DFT results

formula & space group & functional & result \\
\hline
wurtzite CdS & #186 & LDA & unit cell volume (4 atoms) 97.72 Å³ \\
keatite (SiO$_{2}$) & - & PET-OMat-S (machine-learned potential) & unit cell volume 523.3 Å³; number of atoms in the cell 36 \\
RbTlCuCl$_{5}$ & #15 & r²SCAN+U+rVV10 & unit cell volume 890.9 Å³; number of atoms in the cell 32; volume per atom 27.84 Å³ \\
Nb$_{5}$V$_{2}$Si & #140 & r2SCAN & unit cell volume (32 atoms) 526.1 Å³ \\
Y$_{3}$Sn$_{7}$ & #65 & PBEsol & unit cell volume 501.7 Å³; number of atoms in the cell 20 \\
Cu$_{2}$Ti$_{3}$O$_{7}$ & #2 & HSE06 & unit cell volume 134.6 Å³; number of formula units Z 1; volume per atom 11.22 Å³ \\
PdBrF & #156 & rev-vdW-DF2 & unit cell volume (9 atoms) 185.7 Å³; volume per atom 20.63 Å³ \\
LaLuGa$_{2}$O$_{6}$ & #121 & PBEsol & unit cell volume 222.7 Å³; number of formula units Z 2 \\
OsIr$_{2}$ZnGa$_{2}$Ge$_{2}$ & #118 & r2SCAN & unit cell volume (Z = 4) 480.0 Å³ \\
half-Heusler TiNiSi & - & PET-MAD-S 1.6 (machine-learned potential) & unit cell volume 169.4 Å³; number of formula units Z 4 \\
ordered In$_{0.5}$Al$_{0.5}$N & #115 & PET-MAD-S 1.6 (machine-learned potential) & unit cell volume (4 atoms) 51.09 Å³ \\
CuPdGaO$_{4}$ & #74 & r2SCAN & unit cell volume (Z = 4) 301.8 Å³ \\
Y3Ni6Zn5 & Immm & r2SCAN & unit cell volume 434.0 Å³; number of formula units Z 2 \\
ZrZnBi$_{2}$ & #183 & r²SCAN+rVV10 & unit cell volume 318.0 Å³; number of atoms in the cell 12 \\
Li$_{2}$GeTe$_{3}$ & #44 & r2SCAN & unit cell volume 364.8 Å³; number of formula units Z 2 \\
RaSr$_{2}$Ca & #123 & PBEsol & unit cell volume 210.0 Å³; number of atoms in the cell 4 \\